First-principles data

HSE06 run on Rb4CuAgP2 (space group Cm) finished: conventional cell volume = 1485 Å³, number of formula units Z = 6, volume per atom = 30.94 Å³